First-principles data

Task: estimate the r²SCAN result for ordered Zr2Sn0.5Si0.5 (#124).
Answer: imaginary dielectric function ε_2 (interband only) at 3 eV 13 and imaginary dielectric function ε_2 (interband only) at 5 eV 10

Q: What does BLYP give for neutral tantalum on the niobium site (Ta_Nb) in C3NbTa2Ti (#160) (28-site supercell, all Δμ = 0 relative to the elemental phases) (remark: doubtful: it includes the strain energy of another functional's geometry)?
A: The E_f is -0.04 eV.

Q: What does r2SCAN+rVV10 give for the (321) surface of BaTe (Pm-3m) (ending in BaTe over BaTe)?
A: The outward displacement of the outermost Te atoms relative to the slab centre is 0.09 Å and the outward displacement of the outermost Ba atoms relative to the slab centre is -0.10 Å.

Q: What does r²SCAN give for La8IrZn2 (C2/m)?
A: The hyperbolic spectral bandwidth Δ(ħω) is 0.00 eV and the absorptive part ε_2 of the interband dielectric function averaged from 800 to 2500 nm is 52.

Q: What does r²SCAN give for Lu2O4Zn (#12)?
A: The O a-axis RMS displacement at 298 K is 0.073 Å, the rms displacement of O along the b axis at 298 K is 0.080 Å and the root mean square atomic displacement (O, ∥ c, 298 K) is 0.075 Å.

Task: estimate the r²SCAN result for ordered W0.5Mo0.5 (#129).
Answer: shear modulus G 143 GPa, Young's modulus E 370 GPa, Poisson coefficient 0.29, density 14.7 g/cm³, bulk modulus 297 GPa and universal anisotropy index A^U 0.09

Q: What does r²SCAN give for potassium tetrafluorobromate(III) (#140)?
A: The B_0 is 24 GPa.

Task: estimate the r²SCAN result for Pd2SnTm (#225) (remark: 4f levels left out).
Answer: computed band gap including spin-orbit coupling 0.00 eV
Measurements on it find a band gap of 0 eV (D0_3 (BiF3 type), a metal, no gap).

Task: estimate the r²SCAN result for the B2Co3Lu (11-20) surface (#191) (outermost layer half a plane of Co, subsurface LuCoB2).
Answer: surface energy σ 2.80 J/m²

Task: estimate the r²SCAN result for Ge15O32Pb (#65).
Answer: shear modulus G 136 GPa and Young's modulus E 343 GPa

Q: What does PET-OMat-S (machine-learned potential) give for Au3PdSn3 (#148)?
A: The shear modulus (VRH average) is 7.92 GPa, the VRH Young's modulus is 22.71 GPa, the elastic stiffness constant C11 is 81.13 GPa, the elastic stiffness constant C12 is 68.61 GPa, the elastic stiffness constant C13 is 33.84 GPa and the elastic stiffness constant C33 is 87.67 GPa.

Q: What does r2SCAN+SOC give for electrons in SrBiO3 (R-3c) (remark: The undoped crystal's own electrons and holes change the coefficient by 10 μV/K or more up to 10²¹ per cm³ at 300 K, up to 10²¹ at 600 K and up to 10²¹ at 900 K, and the second set's often at heavier doping and lower temperature too. Those values, of which some even have their sign reversed, hang on the overlap, and on giving electrons and holes the same relaxation time. r2SCAN can close a real gap. HSE06 gives these bands no gap)?
A: The thermoelectric power (TEP) at 900 K with doping of 1e+18 per cubic centimetre is 6 μV K⁻¹, the thermoelectric power (TEP) at 900 K with doping of 1e+19 per cubic centimetre is 6 μV K⁻¹, the thermoelectric power (TEP) at 900 K with doping of 1e+20 per cubic centimetre is 6 μV K⁻¹ and the thermoelectric power (TEP) at 900 K with doping of 1e+21 per cubic centimetre is 2 μV K⁻¹.

Q: What does HISS give for the Ag3PTe4 (100) surface (#31) (8.7-Å-thick slab)?
A: The computed minimum vertical band gap is 2.146 eV.

Task: estimate the HSE result for Ag2AlAu5 (#55).
Answer: computed band-gap energy 0.00 eV

Q: What does r²SCAN give for As3BaMn3Ni (#129)?
A: The atomic volume is 20.2 Å3/atom.

Q: What does r²SCAN give for AuPSe2Y4 (#10)?
A: The Y 4d electron count per atom (filled states) is 2.1, the centroid of the occupied Y 4d PDOS (E_F = 0) is -3.00 eV, the Au 5d electron count per atom (filled states) is 9.5, the centroid of the occupied Au 5d PDOS (E_F = 0) is -5.38 eV, the P 3p electron count per atom (filled states) is 4.0 and the centroid of the occupied P 3p PDOS (E_F = 0) is -3.08 eV.

Task: estimate the GGA-PBEsol result for Hg3MgTe5Zn (#160) (under uniaxial strain of +2.4% in the [11-20] direction, other dimensions fixed) (remark: without LO-TO splitting).
Answer: highest-frequency Γ mode without LO–TO splitting 251 cm^-1

Task: estimate the r2SCAN+SOC result for Ag2Se (P212121) (remark: The undoped crystal's own electrons and holes change the coefficient by 10 μV/K or more up to 10²⁰ per cm³ at 300 K, up to 10²⁰ at 600 K and up to 10²¹ at 900 K, and the second set's often at heavier doping and lower temperature too. Those values, of which some even have their sign reversed, hang on the overlap, and on giving electrons and holes the same relaxation time. r2SCAN can close a real gap. HSE06 gives these bands no gap).
Answer: Seebeck coefficient along c at zero doping and T = 300 K -51 μV K⁻¹, Seebeck coefficient along c at zero doping and T = 600 K -62 μV K⁻¹ and Seebeck coefficient along c at zero doping and T = 900 K -64 μV K⁻¹

Q: What does r²SCAN give for GeMg2Pt3 (#194)?
A: The Pt 5d electron count per atom (filled states) is 9.1, the centroid of the occupied Pt 5d PDOS (E_F = 0) is -3.77 eV, the Ge 4s electron count per atom (filled states) is 1.6, the centroid of the occupied Ge 4s PDOS (E_F = 0) is -9.30 eV, the Ge 4p electron count per atom (filled states) is 3.1 and the centroid of the occupied Ge 4p PDOS (E_F = 0) is -4.68 eV.

Task: estimate the LAK result for carbon dioxide (#136) (at a pressure of 4 GPa).
Answer: electron effective mass m* 0.71 m₀

Task: estimate the r²SCAN result for the AuYb (001) surface (#62) (outermost layer AuYb, subsurface AuYb).
Answer: surface energy σ 0.91 J/m²

Q: What does r²SCAN give for P2Ru3Ti (#26) (remark: metallic, and in good metals electrons carry most of the heat)?
A: The K/G is 2.65, the speed of sound (longitudinal) is 6.56 km s⁻¹, the transverse sound velocity is 3.29 km s⁻¹, the mean sound speed is 3.69 km s⁻¹, the Debye characteristic temperature is 462 K and the minimum lattice thermal conductivity is 1.3 W m⁻¹ K⁻¹.

Q: What does r2SCAN shifted to the HSE06 gap give for I6NbO18Rb2 (#148)?
A: The computed absorption threshold measured from the band-gap energy is 0.10 eV, the E_onset (direct absorption, α = 10/μm) is 4.69 eV, the coefficient of direct absorption for 589 nm light is 1.0 per μm and the ideal solar conversion efficiency of a 0.5 micron thick PV cell without phonon-assisted absorption is 24.5 %.

Task: estimate the r²SCAN result for a neutral niobium monovacancy (V_Nb) in Mo4NbW5 (#123) (Nb-rich limit) (remark: ends as W on Nb's site beside a vacancy of W).
Answer: defect formation energy without geometry optimisation 4.45 eV and change in net magnetic moment 0.0 Bohr magnetons

Q: What does r2SCAN+rVV10 give for Cl9Rb3Ru2 (#194)?
A: The convex hull distance ΔE_hull is 0.0 meV per atom, the cohesive energy is 3.51 eV/atom and the density is 3.63 g/cm³.

Q: What does SevenNet-0 (machine-learned potential) give for Cs2Cd2F4BrCl (I4mm)?
A: The lowest zone-center optical phonon frequency (negative if imaginary) is 50.18 cm^-1.

Q: What does r2SCAN+D3(BJ) give for rubidium hydrogen sulfide (#63) (+2% (001) biaxial strain, out-of-plane dimension fixed)?
A: The lowest zone-center optical phonon frequency (negative if imaginary) is 48.29 cm^-1, the average ε_∞ is 2.693 and the long-wavelength refractive index n_∞ averaged over polarisation directions is 1.641.

Task: estimate the HSE result for W-for-Ti substitution at the TiN/Si interface, TiN(001) ∥ Si(001) (1.35 × 10¹⁴ atoms per square centimeter) (remark: the contact is strongly strained; this method puts another site lower; an idealized interface; the same calculation in r2SCAN failed its lab check).
Answer: energy on the Ti site in the first atomic layer of TiN relative to the main interface site -0.06 eV and dopant energy on the Ti sublattice deep inside TiN, relative to the primary interface site 0.86 eV

Q: What does r²SCAN give for Pd3Sc4Zn2 (#12) (remark: metallic, and in good metals electrons carry most of the heat)?
A: The K/G is 2.86, the speed of sound (longitudinal) is 4.56 km s⁻¹, the transverse sound velocity is 2.23 km s⁻¹, the mean sound speed is 2.50 km s⁻¹, the Debye characteristic temperature is 285 K and the minimum lattice thermal conductivity is 0.74 W m⁻¹ K⁻¹.

Q: What does M06-SX give for AgPoRb (#129)?
A: The computed minimum vertical band gap is 0.738 eV.

Q: What does r²SCAN give for Au2RuMoO6 (P21/m)?
A: The total magnetic moment per atom is 0.00 μB/atom.

Q: What does r²SCAN give for BaCa2O8V2 (#166)?
A: The atomic volume is 13.5 Å3/atom.